Simulation summary

DFT-PBEsol run on LaPt4 in I4/mmm finished: conventional cell volume = 186.0 Å³, number of formula units Z = 2
Stillinger-Weber (force field) run on S1 Se1 Zn2 in P3m1, No. 156 finished: unit cell volume = 85.70 Å³, number of formula units Z = 1, volume per atom = 21.42 Å³